Computed values

Within DFT (r2SCAN), orthorhombic ordered Hf$_{0.5}$Ti$_{0.5}$B$_2$ (space group Immm) is found to have a DOS(E$_F$) (with SOC) of 0.11 per eV per atom and an E$_{coh}$ with spin-orbit coupling of 6.97 eV/atom.

cubic Ir$_6$PSc$_2$ (space group Fm$\bar{3}$m) was studied in DFT (r2SCAN), where its DOS(E$_F$) (with SOC) equals 0.43 per eV per atom and its E$_{coh}$ with spin-orbit coupling equals 6.24 eV/atom.